First-principles data

| Formula | Space group | Method | Remark | Result |
|---|---|---|---|---|
| BaFeCr2O8 | C2/m | r²SCAN+U | without LO-TO splitting | top zone-centre optical mode 965 cm^-1 |
| FrUZrTe5 | Pmma | r²SCAN+rVV10 | - | total magnetic moment per atom 0.3 μB/atom |
| ZrCoZn11 | C2/m | r²SCAN | - | magnitude of the Co quadrupole coupling constant 33.9 MHz; highest nuclear quadrupole resonance frequency of cobalt 7.15 MHz |
| MgCoSn | Pnma | r²SCAN | - | shortest Co–Sn bond length 2.53 Å; shortest Mg–Co bond length 2.66 Å |
| Sb2(SO4)3 | R-3c | r²SCAN shifted to the HSE06 gap | - | ordinary index no at 589 nm (E ⊥ c) 1.80; refractive index nc at 589 nm 1.77 |
| BaPb2Te3 | P-3m1 | HSE06 | - | atomic volume 37 Å^3/atom |
| CsTl2ScCl6 | R-3 | r²SCAN+rVV10 | - | energy offset between the first and second valence bands 0.19 eV |
| K2LiAlH6 | Fm-3m | HSE06 | - | B0 32 GPa |